1. simple cubic Sb: DFT-LDA unit cell volume (1 atom) 28.42 Å³
2. TiMo3 (space group Immm): r2SCAN meta-GGA unit cell volume 124.9 Å³, number of atoms in the cell 8, volume per atom 15.61 Å³
3. BeZrIrAl (space group P4̄2m): DFT (PBEsol) unit cell volume 239.2 Å³, number of atoms in the cell 16, volume per atom 14.95 Å³
4. ScCuTe₂ (space group P4̄2₁m): MACE-MPA-0 (machine-learned potential) unit cell volume (8 atoms) 202.9 Å³